MACE-MPA-0 (machine-learned potential) predicts that trigonal Zn2ScBaGe2 (P-3m1) has a volume of the conventional unit cell of 134.3 Å³ and a number of atoms in the cell of 6.
DFT (r2SCAN) predicts that CaNi (Cmcm) has a unit-cell volume (8 atoms) of 174.4 Å³ and a volume per atom of 21.80 Å³.
DFT-PBEsol gives trigonal NbMoAs2 (P-3m1) a cell volume of 65.77 Å³ and a number of formula units Z of 1.
PET-OMat-S (machine-learned potential) gives Pb3Ge2Se5 (R-3m) a unit-cell volume (hexagonal axes) of 809.2 Å³ and a number of atoms in the cell of 30.
DFT (r2SCAN) predicts that orthorhombic GaK (Pnma) has a unit cell volume (Z = 4) of 287.2 Å³.
DFT (r2SCAN) gives MgPSe (Pmn21) a cell volume V (6 atoms) of 126.5 Å³.
DFT-PBE predicts that CsSrBr3 (Pnma) has a volume of the conventional unit cell of 846.2 Å³ and a number of atoms in the cell of 20.
DFT (r2SCAN) gives ZrTiN2 (I41/amd) a volume of the conventional unit cell of 173.9 Å³ and a number of formula units Z of 4.